Simulation summary

With HSE06, we obtain for Y₆C₃Se₂S (#12) a unit cell volume (Z = 2) of 472.2 Å³. With PBEsol, we obtain for Cd₃ZnSe₂Te₂ (#160) a unit cell volume (hexagonal axes) of 708.5 Å³, a number of formula units Z of 3 and a volume per atom of 29.52 Å³. Calculations on beryllium dicarbide (BeC₂) (#136) with LDA yield a volume of the unit cell of 53.83 Å³ and a number of atoms in the cell of 6. Calculations on ReNi₅ (#65) with MACE-MPA-0 (machine-learned potential) yield a unit cell volume (Z = 2) of 139.0 Å³. Calculations on SrCaAg₂Ga₂ (#164) with r2SCAN yield a unit cell volume (6 atoms) of 143.5 Å³ and a volume per atom of 23.92 Å³. With r²SCAN+rVV10, we obtain for BeSbF₅ (#4) a cell volume (Z = 2) of 199.4 Å³. Calculations on cubic Laves phase GdAl₂ with r²SCAN+D3 yield a volume of the conventional unit cell of 481.9 Å³, a number of formula units Z of 8 and a volume per atom of 20.08 Å³. Calculations on CoNi2WO6 (R3) with PBE yield a volume of the unit cell (hexagonal axes) of 313.9 Å³, a number of atoms in the cell of 30 and a volume per atom of 10.46 Å³. Calculations on MoRu5Si4 (P4/mmm) with HSE06 yield a unit cell volume (10 atoms) of 125.9 Å³ and a volume per atom of 12.59 Å³. Calculations on NaCaAsO₄ (#62) with r2SCAN yield a volume of the conventional unit cell of 396.8 Å³ and a number of atoms in the cell of 28. Calculations on Tl₂ClBr (#227) with PET-OMAD-S (machine-learned potential) yield a unit cell volume of 2135 Å³ and a number of formula units Z of 16. Calculations on MoWO₅ (#107) with PBE yield a conventional cell volume of 250.1 Å³ and a number of formula units Z of 2. Calculations on PdGe₂ (#205) with PBE yield a unit-cell volume (12 atoms) of 229.6 Å³. With PET-OMAD-S (machine-learned potential), we obtain for Ag (Fm-3m) a unit cell volume of 66.41 Å³, a number of atoms in the cell of 4 and a volume per atom of 16.60 Å³. With r2SCAN, we obtain for LaCuGe (#194) a volume of the unit cell of 132.2 Å³ and a number of formula units Z of 2. With r²SCAN+SOC, we obtain for Tl2BaSn2Te4 (C2/m) a cell volume V of 665.5 Å³ and a number of atoms in the cell of 18. With optPBE-vdW, we obtain for C₆H₉InF₃NO (#14) a volume of the unit cell (Z = 4) of 877.3 Å³. Calculations on RbMgBiCl₆ (#149) with PET-OMAD-S (machine-learned potential) yield a volume of the unit cell (Z = 1) of 285.7 Å³. Calculations on ZnSnO3 (Ibam) with PBE yield a cell volume V (40 atoms) of 711.0 Å³. With r²SCANh, we obtain for Zn₁₂Sn₁₂BiAs₆P₁₇ (#1) a unit cell volume (Z = 1) of 1130 Å³. With MACE-MPA-0 (machine-learned potential), we obtain for silver zinc phosphate (AgZnPO₄) (#82) a volume of the unit cell (Z = 2) of 209.7 Å³. Calculations on Co₂MnPd (#129) with PET-OMat-S (machine-learned potential) yield a unit cell volume (8 atoms) of 99.99 Å³. Calculations on RbNa2Sc3Se6 (Cm) with PET-OMAD-S (machine-learned potential) yield a unit-cell volume (24 atoms) of 585.9 Å³ and a volume per atom of 24.41 Å³. With PBEsol, we obtain for TiSi₂C₂Sn (#156) a unit-cell volume of 179.9 Å³ and a number of atoms in the cell of 12.